Calculated properties

formula, symmetry, method, remark, result
monoclinic Cu2TiTe3, #11, r2SCAN+D3(BJ), -, ρ_calc 6.437 g cm⁻³; average nearest-neighbour interatomic distance 2.589 Å; lattice constant a 7.495 Å; lattice parameter b 3.846 Å; unit-cell parameter c 10.33 Å; conventional unit-cell parameter β 104.9 °
amorphous Sn11.3Zn11.3In10.9Ge5.4O61.1, -, r2SCAN+rVV10, a learned potential made the glass, density d 6.13 g cm⁻³
tetragonal Ba2Pd4GeSb3, #115, r²SCAN, -, ρ_calc 7.97 g cm⁻³
hexagonal Ho3Mn3Fe8B4, #191, r²SCAN, -, ρ_calc 8.29 g cm⁻³; energy above the convex hull of competing phases 23 meV atom⁻¹; density of states at the Fermi level 0.52 per eV per atom
monoclinic KZn2Po2, #12, r²SCAN, -, ρ_calc 5.63 g cm⁻³; energy above the convex hull of competing phases 98 meV atom⁻¹; crystal binding energy relative to isolated atoms 2.09 eV/atom
monoclinic ZrNbSi2O7, #5, r²SCAN, -, ρ_calc 4.453 g cm⁻³; average nearest-neighbour interatomic distance 1.712 Å
tetragonal MnCo2NiN, #123, r²SCAN, -, ρ_calc 7.68 g cm⁻³
monoclinic Pr2C2Te, #15, HSE, -, ρ_calc 6.29 g cm⁻³; energy above the convex hull of competing phases -54 meV atom⁻¹